First-principles data

Formula & Space group & System & Theory & Remark & Result & experimental value \\
\hline
La6(OH)2As5 & R-3m & - & r²SCAN+D4 & - & density 5.78 g/cm³; energy above competing phases 161 meV/atom; states at Fermi level 0.24 per eV per atom & - \\
a-Ta$_{16.8}$Al$_{5.5}$Nb$_{4.9}$Hf$_{3.4}$O$_{69.4}$ & - & - & r²SCAN+rVV10 & a learned potential made the glass & density 6.59 g/cm³ & - \\
hexagonal manganese tungsten nitride MnWN$_2$ & P6$_3$/mmc, no. 194 & - & r2SCAN & - & density 10.98 g/cm³; cohesive energy 5.82 eV/atom & - \\
spinel Ti$_2$CuS$_4$ & - & - & PBEsol & - & density 3.97 g/cm³; energy above competing phases -23 meV/atom; states at Fermi level 0.62 per eV per atom & - \\
a-Ge$_{15.3}$Te$_{18}$O$_{66.7}$ & - & - & r²SCAN+rVV10 & a learned potential made the glass & density 4.966 g/cm³; Young's modulus 47.841 GPa; mean coordination of the cations 4.125; mean bond length 1.864 Å; formation energy -1.368 eV/atom & - \\
hexagonal calcium palladium antimonide Ca$_6$PdSb$_2$ & P-62m, no. 189 & - & r²SCAN+rVV10 & - & density 3.67 g/cm³ & - \\
Zn2RhV3O8 & R-3m & - & r2SCAN & - & density 5.73 g/cm³; cohesive energy 5.31 eV/atom & - \\
tetragonal lithium aluminum antimonide Li$_3$Al$_3$Sb$_4$ & P-42m, no. 111 & - & r²SCAN+rVV10 & - & density 3.97 g/cm³; energy above competing phases 90 meV/atom; cohesive energy 3.08 eV/atom & - \\
tetragonal In$_4$LaTlI$_4$Br$_4$ & I-4, no. 82 & - & r2SCAN & - & density 5.20 g/cm³; energy above competing phases 60 meV/atom; cohesive energy 2.91 eV/atom & - \\
Rb5LiO6 & Imm2 & - & r2SCAN & - & density 3.505 g/cm³; mean distance to the nearest neighbour 2.050 Å; lattice constant a 6.170 Å; lattice constant b 11.39 Å; lattice constant c 7.149 Å; mean distance from Rb to its 6 nearest neighbours 2.834 Å & - \\
a-Zr$_{31.7}$Ti$_{1.7}$O$_{66.7}$ & - & - & r²SCAN+rVV10 & a learned potential made the glass & density 5.60 g/cm³ & - \\
a-Al$_{25.4}$Hf$_{10.2}$La$_{2.3}$O$_{62}$ & - & - & r²SCAN+rVV10 & a learned potential made the glass & density 5.454 g/cm³; Young's modulus 140.026 GPa; mean coordination of the cations 5.213; mean bond length 1.961 Å; formation energy -3.399 eV/atom & - \\
monoclinic TlS$_2$IO$_8$ & C2/m, no. 12 & - & r2SCAN & - & density 4.09 g/cm³ & - \\
NiAs-type IrSn & P63/mmc & - & r²SCAN+rVV10 & - & density 13.40 g/cm³; energy above competing phases -9 meV/atom; cohesive energy 5.73 eV/atom; states at Fermi level 0.37 per eV per atom & - \\
a-Bi$_{21.4}$Ti$_7$Te$_{8.5}$O$_{63.1}$ & - & - & r²SCAN+rVV10 & a learned potential made the glass & density 7.178 g/cm³; Young's modulus 51.773 GPa; mean coordination of the cations 5.137; mean bond length 2.189 Å; formation energy -1.697 eV/atom & - \\
orthorhombic gallium oxide Ga$_4$O$_3$ & Pca2$_1$, no. 29 & - & r2SCAN & - & density 5.17 g/cm³; energy above competing phases 54 meV/atom; cohesive energy 4.30 eV/atom; states at Fermi level 0.05 per eV per atom & - \\
trigonal sodium lithium magnesium sulfide NaLiMgS$_2$ & P3m1, no. 156 & - & r²SCAN+rVV10 & - & density 2.05 g/cm³; energy above competing phases -6 meV/atom; cohesive energy 3.67 eV/atom & - \\
tetragonal Ag-Au-Zn compound AgAu$_2$Zn$_5$ & I4/mmm, no. 139 & - & r2SCAN & elastically unstable & density 11.3 g/cm³ & - \\
trigonal B$_5$AsN$_4$ & P-3m1, no. 164 & - & r²SCAN+rVV10 & - & density 2.94 g/cm³; energy above competing phases 353 meV/atom; cohesive energy 6.17 eV/atom; states at Fermi level 0.11 per eV per atom & - \\
orthorhombic Co-Fe-Sn compound Co$_2$FeSn & Pmn2$_1$, no. 31 & - & r2SCAN & - & density 8.91 g/cm³; energy above competing phases 249 meV/atom; cohesive energy 4.21 eV/atom; states at Fermi level 0.63 per eV per atom & - \\
tetragonal Ta-Ni-Al compound TaNi$_2$Al$_5$ & I4/mmm, no. 139 & - & r2SCAN & - & density 6.55 g/cm³; energy above competing phases 48 meV/atom; cohesive energy 4.90 eV/atom; states at Fermi level 0.29 per eV per atom & - \\
TlSc3(BO3)4 & R32 & - & r²SCAN+rVV10 & - & density 4.46 g/cm³; energy above competing phases 28 meV/atom; cohesive energy 6.62 eV/atom & - \\
cubic magnesium titanium oxide Mg$_6$TiO$_8$ & Fm-3m, no. 225 & +1.5% uniaxial strain parallel to [001] & HSE06 & - & density 3.550 g/cm³; mean distance to the nearest neighbour 2.028 Å; shortest distance from O to its first shell of neighbours 1.943 Å; longest distance from O to its first shell of neighbours 2.143 Å; mean transverse strain -0.386 % & - \\
tetragonal ordered In$_{0.75}$Ga$_{0.25}$ & P4/mmm, no. 123 & - & r2SCAN & - & density 7.09 g/cm³ & - \\
orthorhombic Cu$_2$GeTe$_3$ & Imm2, no. 44 & - & r²SCAN+rVV10 & - & density 6.11 g/cm³; energy above competing phases 15 meV/atom; cohesive energy 3.40 eV/atom; states at Fermi level 0.15 per eV per atom & Cu2GeTe3 (tetragonal): density 6.05 g/cm³ \\
NdCo3P2 & Pmmn & - & r2SCAN & - & density 7.76 g/cm³ & - \\
orthorhombic Sn$_2$GeO$_6$ & Pnnm, no. 58 & - & r2SCAN & - & density 6.73 g/cm³; cohesive energy 4.86 eV/atom & - \\
monoclinic Mo$_2$AsS$_2$ & P2$_1$/m, no. 11 & - & r2SCAN & - & density 6.37 g/cm³; energy above competing phases 42 meV/atom; cohesive energy 4.68 eV/atom; states at Fermi level 0.32 per eV per atom & - \\
cubic tantalum tungsten silicide Ta$_6$WSi & Pm-3, no. 200 & - & r2SCAN & - & density 15.67 g/cm³; mean distance to the nearest neighbour 2.638 Å; lattice constant a 5.162 Å; mean distance from the Ta site to its 14 nearest neighbours 2.999 Å & - \\
trigonal VO$_2$F & P3$_1$, no. 144 & - & r2SCAN & - & density 3.52 g/cm³; cohesive energy 5.45 eV/atom & - \\
monoclinic Li$_3$B$_8$N$_8$ & C2/m, no. 12 & - & r²SCAN+rVV10 & - & density 2.11 g/cm³; cohesive energy 6.11 eV/atom; states at Fermi level 0.058 per eV per atom & - \\
orthorhombic Zn$_2$MgSSe$_2$ & Cmc2$_1$, no. 36 & - & PBEsol & - & density 4.252 g/cm³; mean distance to the nearest neighbour 2.385 Å; lattice constant a 11.92 Å; lattice constant b 6.917 Å; lattice constant c 6.537 Å; mean distance from the Zn site to its 4 nearest neighbours 2.413 Å & - \\